Calculated properties

SiSn (I-4m2, tetragonal) | LDA | unit cell volume (4 atoms) 82.29 Å³ | volume per atom 20.57 Å³
Sc₃GaAlN₅ (R3m, rhombohedral) | PET-OMat-S (machine-learned potential) | unit cell volume (hexagonal axes) 398.0 Å³ | number of formula units Z 3 | volume per atom 13.27 Å³
BaLuTe2F (P4/mmm) | WC | unit cell volume 148.9 Å³ | number of atoms in the cell 5
Hg₃ZnSe₂Te₂ (Pmm2, orthorhombic) | PBEsol | unit cell volume (8 atoms) 238.6 Å³ | volume per atom 29.82 Å³